{"compound": "VNi7", "space_group": "Fm-3m, no. 225", "method": "PBEsol", "unit-cell volume (32 atoms) [Å³]": 338.2}
{"compound": "BeBP2", "space_group": "I-42d, no. 122", "method": "r2SCAN", "unit-cell volume (16 atoms) [Å³]": 213.0}
{"compound": "ScOI", "space_group": "I4/m", "method": "r2SCAN+rVV10", "unit-cell volume (24 atoms) [Å³]": 532.8}
{"compound": "ordered Mo0.5W0.5O3", "space_group": "P4mm, no. 99", "method": "PET-OMAD-S (machine-learned potential)", "unit-cell volume (8 atoms) [Å³]": 111.5, "volume per atom [Å³]": 13.94}
{"compound": "ordered MgSe0.6Te0.4", "space_group": "Imm2, no. 44", "method": "r2SCAN", "unit-cell volume (20 atoms) [Å³]": 581.3}
{"compound": "YSc2GaN4", "space_group": "I4/mmm, no. 139", "method": "PBEsol", "unit-cell volume [Å³]": 186.8, "number of atoms in the cell": 16}
{"compound": "α-GaO(OH)", "space_group": "Pnma, no. 62", "method": "r2SCAN", "unit-cell volume (Z = 4) [Å³]": 131.2}
{"compound": "Na2GeTe4", "space_group": "P21/c, no. 14", "method": "HSEsol", "unit-cell volume (Z = 4) [Å³]": 908.9}
{"compound": "LiCu2", "space_group": "P6/mmm, no. 191", "method": "PBEsol", "unit-cell volume (Z = 1) [Å³]": 36.50}
{"compound": "CuZnP2O7", "space_group": "C2/c, no. 15", "method": "SevenNet-l3i5 (machine-learned potential)", "unit-cell volume [Å³]": 498.3, "number of formula units Z": 4}
{"compound": "RbMnSb", "space_group": "P4/nmm, no. 129", "method": "PET-OMat-S (machine-learned potential)", "unit-cell volume (6 atoms) [Å³]": 200.4, "volume per atom [Å³]": 33.40}
{"compound": "C14H8Cl2F4Hg2O2", "space_group": "Cc, no. 9", "method": "r2SCAN+rVV10", "unit-cell volume (128 atoms) [Å³]": 1572}
{"compound": "Ru4Al3P", "space_group": "Pmmm, no. 47", "method": "r2SCAN", "unit-cell volume (8 atoms) [Å³]": 103.4}
{"compound": "Ti2Cu", "space_group": "I4/mmm, no. 139", "method": "r2SCAN", "unit-cell volume (6 atoms) [Å³]": 91.26}
{"compound": "MgAu2Sn", "space_group": "P4/mmm, no. 123", "method": "r2SCAN", "unit-cell volume [Å³]": 77.23, "number of formula units Z": 1}
{"compound": "KCuSc2Te4", "space_group": "R3m, no. 160", "method": "r2SCAN+rVV10", "unit-cell volume (hexagonal axes, Z = 3) [Å³]": 693.4}
{"compound": "HfWN2", "space_group": "P-6m2, no. 187", "method": "optB88-vdW", "unit-cell volume (4 atoms) [Å³]": 43.63}
{"compound": "NbTiVSi6", "space_group": "Fmm2, no. 42", "method": "PET-OMAD-S (machine-learned potential)", "unit-cell volume [Å³]": 491.7, "number of formula units Z": 4}
{"compound": "Pd2SnSe3", "space_group": "P-3m1, no. 164", "method": "PET-OMat-S (machine-learned potential)", "unit-cell volume [Å³]": 263.3, "number of atoms in the cell": 12, "volume per atom [Å³]": 21.94}
{"compound": "ScHf2Fe4Ge4", "space_group": "Immm, no. 71", "method": "r2SCAN", "unit-cell volume (Z = 2) [Å³]": 340.8}
{"compound": "B3 CaS", "method": "r2SCANh", "unit-cell volume [Å³]": 248.2, "number of formula units Z": 4}
{"compound": "TaRh", "space_group": "P4/mmm, no. 123", "method": "PBEsol", "unit-cell volume [Å³]": 30.73, "number of atoms in the cell": 2}
{"compound": "Na3GdBr3Cl3", "space_group": "R3, no. 146", "method": "r2SCAN+rVV10", "unit-cell volume (hexagonal axes, 30 atoms) [Å³]": 833.1}
{"compound": "FeNb2O7", "space_group": "Cmmm", "method": "r2SCAN+U+rVV10", "unit-cell volume [Å³]": 250.4, "number of atoms in the cell": 20}
{"compound": "TiRuIrAl", "space_group": "F-43m, no. 216", "method": "r2SCAN", "unit-cell volume [Å³]": 222.6, "number of atoms in the cell": 16}
{"compound": "Ta2CSb2", "space_group": "P-3m1, no. 164", "method": "r2SCAN+rVV10", "unit-cell volume [Å³]": 95.45, "number of formula units Z": 1}
{"compound": "SrTe", "space_group": "P63/mmc", "method": "r2SCAN+rVV10", "unit-cell volume (Z = 2) [Å³]": 182.9}
{"compound": "Ti6CN5", "space_group": "C2/m, no. 12", "method": "r2SCAN", "unit-cell volume (24 atoms) [Å³]": 230.2}
{"compound": "LaSbS2Br2", "space_group": "P21/c, no. 14", "method": "SCAN", "unit-cell volume [Å³]": 1402, "number of atoms in the cell": 48}
{"compound": "YMoO4", "space_group": "P-1", "method": "r2SCANh", "unit-cell volume (12 atoms) [Å³]": 156.1}
{"compound": "Co2B", "space_group": "I4/mcm, no. 140", "method": "PBE", "unit-cell volume [Å³]": 104.5, "number of atoms in the cell": 12}
{"compound": "BeZnSi2As4", "space_group": "Pc, no. 7", "method": "r2SCAN", "unit-cell volume (16 atoms) [Å³]": 322.9, "volume per atom [Å³]": 20.18}